| compound | symmetry | system | theory | remark | result |
|---|---|---|---|---|---|
| Zr₂MnIr | P4/mmm | - | r²SCAN | - | resistivity–mean free path product along the worst axis 105 ×10⁻¹⁶ Ω m² |
| Sr₅Ti₂N₆ | C2/c | - | r²SCAN | - | elastic constant C44 33.9 GPa; elastic constant C55 30.4 GPa; elastic constant C66 26.9 GPa; elastic constant C15 4.7 GPa; elastic constant C25 4.1 GPa; elastic constant C35 -14.7 GPa |
| Ga4Sb3As | I-42m | Ga vacancy, in the growth that favours it most | r2SCAN+rVV10 with HSE06 band edges | further charges may be stable | charge-state +1 formation energy (EF at the VB maximum) 2.24 eV; charge-state -1 formation energy (EF at the VB maximum) 2.29 eV; charge-state -2 formation energy (EF at the VB maximum) 2.68 eV; charge-state -3 formation energy (EF at the VB maximum) 3.36 eV |
| wurtzite beryllium oxide | - | diffusion of the Cu_Be-Vac_Be complex, 2- charge state, unpaired electrons: 1 | r²SCAN | - | (0 0 1) in-plane migration barrier 2.01 eV; peak energy of the highest guest-atom jump 0.67 eV; upper bound to the energy barrier for migration in three dimensions 2.09 eV |